Computed values

According to PBEsol+D3, zinc blende cadmium(II) oxide has a unit cell volume of 129.8 Å³ and a number of atoms in the cell of 8.

According to LDA, Ga₄SbAs₃ in P3m1 has a unit cell volume of 188.7 Å³ and a number of formula units Z of 1.

According to r²SCANh, Ba₈Cr₇SbF₄₀ in P1 has a unit-cell volume (56 atoms) of 798.0 Å³.

At the r²SCAN level, Pt₄In₃Ga in I4/mmm shows a unit cell volume of 272.5 Å³, a number of formula units Z of 2 and a volume per atom of 17.03 Å³.

According to r²SCAN, Y2Sc2Te3Se2S2 in P2/m has a cell volume V of 323.4 Å³, a number of atoms in the cell of 11 and a volume per atom of 29.40 Å³.

According to r²SCAN, Na2PbF6 in P-31m has a cell volume V of 127.9 Å³ and a number of formula units Z of 1.

At the r²SCAN+U+rVV10 level, Tl₂AgCuBr₆ in P2₁/c shows a unit-cell volume of 559.0 Å³ and a number of formula units Z of 2.

According to r²SCAN, CrMnRh₂ in P4/mmm has a cell volume of 54.48 Å³ and a number of atoms in the cell of 4.

According to r²SCAN, Hf₃Nb₂C₃N₂ in I4/mmm has a cell volume V (Z = 2) of 233.5 Å³ and a volume per atom of 11.67 Å³.

According to r²SCAN+U+rVV10, Cu₅Co₆O₁₂ in R3m has a volume of the conventional unit cell (hexagonal axes) of 1341 Å³ and a number of formula units Z of 6.

At the MACE-MPA-0 (machine-learned potential) level, Y₃Ni₂PdAl₃ in P6̄ shows a unit-cell volume of 172.2 Å³ and a number of atoms in the cell of 9.

According to MACE-MPA-0 (machine-learned potential), Cu₃Ni in Pm3̄m has a volume of the conventional unit cell (4 atoms) of 46.87 Å³.

At the PBEsol level, Al8C2S7O in Cm shows a unit-cell volume of 660.2 Å³ and a number of formula units Z of 2.

At the rev-vdW-DF2 level, V₂Se₃SH₂ in Pm shows a unit cell volume (Z = 1) of 116.5 Å³.

According to r²SCAN, Hf₃Pt₂CuInSn₂ in Imm2 has a unit cell volume of 374.0 Å³ and a number of atoms in the cell of 18.

According to r²SCAN, Cd₃MnTe₂Se₂ in C2 has a cell volume of 495.2 Å³ and a number of formula units Z of 2.